Computed values

r²SCAN+U predicts that monoclinic VO2 in No. 15 has a V-projected ⟨ωph⟩ of 343 cm-1 and an O-projected ⟨ωph⟩ of 446 cm-1.
r2SCAN meta-GGA predicts that the L21 Pd2HfIn (100) surface (terminated by 2 Pd, with HfIn beneath) has a workfunction of 4.49 eV.
r2SCAN meta-GGA predicts that the (10-10) surface of Ti3GeN2 in P63/mmc has a workfunction of 3.30 eV.
r2SCAN meta-GGA predicts that orthorhombic ZrIr6Ga5 in No. 65 has a bare intraband plasma frequency ħω_p of 4.84 eV, a minimum unscreened ħω_p over polarizations of 3.95 eV, a lowest volume plasmon energy Ep of 20.08 eV, an αs (opaque sample) of 46 %, a visible light transmittance of a 10 nm film of 28 % and a spectral width of the hyperbolic regime of 0.00 eV.
PBEsol+SOC predicts that hexagonal Hf6PtAl2 in No. 189 has a Drude plasma frequency of 3.7 eV, a root-mean-square Fermi velocity of 0.33 ×10⁶ m/s, an electronic density of states N(EF) for both spin directions of 0.92 per eV per atom, an electron-phonon coupling strength of 0.98, a transport e-ph coupling strength (λtr) of 1.56 and a phonon energy at which the cumulative transport electron-phonon coupling reaches half its total of 6.3 meV.
r²SCAN+rVV10 gives monoclinic Ta7S12 in No. 12 an energy barrier for interlayer sliding of 2.23 meV/Å² and an interlayer sliding barrier (at the harder gap if there are two) of 2.23 meV/Å².
r2SCAN meta-GGA gives orthorhombic HfRuRhZn in No. 47 a DOS(EF) (with SOC) of 0.46 per eV per atom and a binding energy per atom relative to free atoms (SOC included) of 5.36 eV atom⁻¹.
r2SCAN meta-GGA predicts that Ba2TaSb3 in Pnma has a volume per atom of 37.6 Å³ per atom.
r²SCAN and PBEsol+U gives FeMo3S4 in P-1 a static k value of 33.4.
r2SCAN meta-GGA gives hexagonal TiAu3Zn5 in No. 193 a Ti 3d projected DOS at the Fermi level (states/eV per Ti atom) of 1.23, an Au 5d projected DOS at the Fermi level (states/eV per Au atom) of 0.057 and a Zn 3d projected DOS at the Fermi level (states/eV per Zn atom) of 0.005.
r²SCAN+U+rVV10 predicts that tetragonal Cs2KMn2Cl7 in No. 139 has a ΔE_hull of 24 meV atom⁻¹ and a ρ_calc of 3.22 g/cm^3.
r²SCAN shifted to the HSE06 gap predicts that rhombohedral Ba2CmSbO6 in No. 148 has a refractive index at 589 nm (E ⊥ c) of 2.01 and a refractive index along the c axis at 589 nm of 2.00.
r2SCAN meta-GGA gives RbPH2 in C2/c a Vzz at the H nucleus of 1.76 ×10²¹ V/m², an asymmetry parameter of the electric field gradient at H of 0.17, a H quadrupolar coupling constant CQ (absolute value) of 0.122 MHz and a maximum hydrogen nuclear quadrupole resonance (NQR) frequency of 0.096 MHz.
r²SCAN+rVV10 gives triclinic BiTeSe3 in No. 1 a magnetization M of 0.00 μB/atom.
HSE06+SOC predicts that electrons in the conduction band of tetragonal Cu2BeGeS4 in No. 121 has a maximum S²σ/τ at 300 K of 7.4 ×10¹⁰ W/(m K² s), a maximum S²σ/τ at 600 K of 21 ×10¹⁰ W/(m K² s) and a maximum S²σ/τ at 900 K of 36 ×10¹⁰ W/(m K² s).
r²SCAN+rVV10 gives a Ca-for-Ba substitution (5-fold site) in tetragonal Ba2YO3F in No. 129 (1/8 substitution) a substitution energy E_sub of 0.39 eV.
r²SCAN+rVV10 gives F-43m BeTe(110) on I-42d CdSnP2(110) (remark: not checked against measurements) a hole barrier from BeTe into CdSnP2 of 0.08 eV and an electron barrier from CdSnP2 into BeTe of 1.28 eV.
r²SCAN+U predicts that NiCrO4 in Cmcm (at 300 K) has a frequency below which phonons contribute 50% of κL of 81 cm-1 and a frequency below which phonons contribute 90% of κL of 180 cm-1.
r2SCAN meta-GGA predicts that monoclinic LaYNi in No. 11 has a Vzz at the La nucleus of 3.31 ×10²¹ V/m², an asymmetry parameter of the electric field gradient at La of 0.52, a La quadrupolar coupling constant CQ (absolute value) of 16.5 MHz, a maximum lanthanum nuclear quadrupole resonance (NQR) frequency of 3.43 MHz, a Vzz at the Y nucleus of 4.19 ×10²¹ V/m² and an asymmetry parameter of the electric field gradient at Y of 0.93.
r2SCAN meta-GGA gives cubic SrBe13 in No. 226 an ε′(633 nm) of 0.98 and an imaginary part of the dielectric function at 633 nm of 21.
r2SCAN meta-GGA predicts that the cubic Mn23C6 (100) surface in No. 225 has a γ_surf of 2.03 J/m².
HISS gives a Pt-for-Nb substitution in 1T-NbS2 in No. 164 (1/9 substitution) a DOS within ~0.4 eV of EF of 0.327 states/eV per atom.
r2SCAN meta-GGA predicts that monoclinic Hf4GeAs7 in No. 6 has a volume per atom of 18.7 Å³ per atom.
r²SCAN+rVV10 predicts that monoclinic CdHCl3 in No. 11 has a ΔE_hull of 15 meV atom⁻¹, an E_coh of 2.62 eV atom⁻¹ and a ρ_calc of 3.34 g/cm^3.
HSE06 hybrid DFT predicts that a neutral Ni vacancy (site 1 of 3) in TaRhNi2 in Amm2 (32-atom cell, from the pure elements) (remark: doubtful: it includes the strain energy of another functional's geometry) has a defect formation enthalpy ΔHf of 2.06 eV.
r2SCAN meta-GGA predicts that the rhombohedral Mo3S3Br (10-11) surface in No. 148 (remark: on (10−11), nearest to Mo and S) has a H2O dissociation barrier starting from the gas-phase molecule at the r2SCAN level of 0.19 eV, a r2SCAN E_act for H2O_ads dissociation of 1.08 eV, a transition-state (TS) energy for H2O splitting at the r2SCAN level of 0.19 eV and a H2O dissociated-state energy with the fragments next to each other (r2SCAN meta-GGA) of 0.08 eV.
r²SCAN+U predicts that monoclinic La2Mn3Sb3O14 in No. 12 has a ΔE_hull of 46 meV atom⁻¹, a ρ_calc of 6.14 g/cm^3 and a DFT+SOC formation energy of -2.309 eV atom⁻¹.
ensemble Monte Carlo (on r²SCAN's valleys corrected by HSE06, with an input set by hand) gives Ruddlesden-Popper Ba2SnO4 in I4/mmm (bands: hse06, direction: fastest, kelvin: 300, field: 300, length: 50, deformation: 0.5) (remark: with an input chosen by hand) an electron peak velocity v_peak of 1.80 10⁷ cm/s, an E-field to attain 90% of max. electron velocity of 410 kV/cm, an electron drift velocity vd at E = 300 kV/cm of 1.32 10⁷ cm/s, an average carrier energy for electrons under a 300 kV/cm applied field of 0.093 eV, a transient electron drift velocity averaged over the initial 50 nm at 300 kV/cm of 1.27 10⁷ cm/s and an electron drift mobility in the field direction from Monte Carlo simulation of 87 cm2/V·s.
SG4 predicts that orthorhombic Ni3AgCuGa3 in No. 25 ((100)-plane biaxial strain: +1.5%) has a DOS within ~0.2 eV of EF of 0.502 states/eV per atom.
r2SCAN meta-GGA predicts that orthorhombic Y5Rh4 in No. 62 has a formation enthalpy of -0.80 eV atom⁻¹.
r²SCAN+rVV10 predicts that monoclinic Ge2Se5 in No. 13 has a calculated smallest direct band-gap energy Eg,dir of 1.43 eV.
r²SCAN+rVV10 predicts that amorphous Ge22Se39Te39 (remark: a learned potential made the glass; this method failed its lab check; its conductivities tend to be low) has a kAF (T = 300 K) of 0.124 W/mK and a heat diffusivity at 300 K of 0.104 mm²/s.